Simulation summary

| crystal | space group | method | result |
|---|---|---|---|
| AsS2Sb2 | C2/m, monoclinic | SCAN+rVV10 | volume of the conventional unit cell (Z = 4) 489.6 Å³; volume per atom 24.48 Å³ |
| AlAs6B3In2 | Cm, monoclinic | PET-MAD-S 1.6 (machine-learned potential) | cell volume V (Z = 2) 466.6 Å³ |